First-principles data

r2SCAN with HSE06 band edges predicts that La incorporated on the Ca sublattice (LaCa) in SrCa$_{2}$O$_{3}$ (P$\bar{3}$m1) (under the most favorable growth conditions for the defect) (remark: further charges may be stable) has an energy of defect formation with the Fermi level at the gap centre of -1.40 eV.
r2SCAN+rVV10 with HSE06 band edges predicts that a vacancy on the Sb sublattice (VSb) in CaZn$_{2}$Sb$_{2}$ (P$\bar{3}$m1) (under the most favorable growth conditions for the defect) (remark: further charges may be stable) has an energy of defect formation with the Fermi level at the gap centre of 1.97 eV.
r2SCAN with HSE06 band edges predicts that Mg on Sm's site in Sm(IO3)3 (P21/c) (in equilibrium with the phases into which the crystal would decompose) (remark: further charges may be stable) has an energy of defect formation with the Fermi level at the gap centre of 1.11 eV.
r2SCAN+rVV10 with HSE06 band edges gives Sb incorporated on the Te sublattice ($\mathrm{Sb_{Te}}$) in sulvanite-type copper vanadium telluride (under the most favorable growth conditions for the defect) an energy of defect formation with the Fermi level at the gap centre of 0.98 eV.
r2SCAN+rVV10 with HSE06 band edges predicts that an interstitial H atom ($\mathrm{H_{i}}$) in Ga$_{2}$TeS$_{2}$ (Cc) (under the most favorable growth conditions for the defect) has an energy of defect formation with the Fermi level at the gap centre of 1.12 eV.
r2SCAN+rVV10 with HSE06 band edges predicts that the Hg self-interstitial ($\mathrm{Hg_{i}}$) in cinnabar-type mercury selenide (P3$_{2}$21) (under the most favorable growth conditions for the defect) (remark: further charges may be stable) has an energy of defect formation with the Fermi level at the gap centre of 0.91 eV.
r2SCAN with HSE06 band edges gives S incorporated on the P sublattice (SP) in SrP$_{3}$ (C2/m) (lattice site 8j, frac. coords. 0.15 0.25 0.99, grown under conditions where the defect forms most readily) an energy of defect formation with the Fermi level at the gap centre of 2.00 eV.
r2SCAN+rVV10 with HSE06 band edges gives Se on S's site in PtS2 (R-3m) (in the growth that favours it most) an energy of defect formation with the Fermi level at the gap centre of 0.14 eV.
r2SCAN+rVV10 with HSE06 band edges gives Cu vacancy in Cu2MgSiTe3S (Cm) (in the growth that favours it most) an energy of defect formation with the Fermi level at the gap centre of -0.16 eV.
r2SCAN+rVV10 with HSE06 band edges gives interstitial S in HgCd3S4 (P-43m) (in the growth that favours it most) an energy of defect formation with the Fermi level at the gap centre of 1.51 eV.
r2SCAN with HSE06 band edges predicts that Cl on S's site in wurtzite ZnS (P63mc) (in the growth that favours it most) has an energy of defect formation with the Fermi level at the gap centre of 0.33 eV.
r2SCAN+rVV10 with HSE06 band edges predicts that a Sb-on-As antisite (SbAs) in stibioclaudetite (SbAsO$_{3}$) (under the most favorable growth conditions for the defect) has an energy of defect formation with the Fermi level at the gap centre of 0.21 eV.
r2SCAN with HSE06 band edges predicts that K vacancy in KTaS5 (P21/c) (site 4e at 0.35 0.64 0.93, in the growth that favours it most) (remark: further charges may be stable) has an energy of defect formation with the Fermi level at the gap centre of 0.20 eV.
r2SCAN with HSE06 band edges gives a Cu-on-Li antisite (CuLi) in LiCuO (I4/mmm) (under the most favorable growth conditions for the defect) an energy of defect formation with the Fermi level at the gap centre of 0.38 eV.
r2SCAN with HSE06 band edges predicts that a vacancy on the Ba sublattice (VBa) in BaCu$_{6}$Ge$_{2}$S$_{8}$ (Pbcm) (under the most favorable growth conditions for the defect) (remark: further charges may be stable) has an energy of defect formation with the Fermi level at the gap centre of 0.74 eV.
r2SCAN with HSE06 band edges predicts that Se incorporated on the S sublattice (SeS) in RhSnS (P2$_{1}$/c) (under the most favorable growth conditions for the defect) has an energy of defect formation with the Fermi level at the gap centre of 0.18 eV.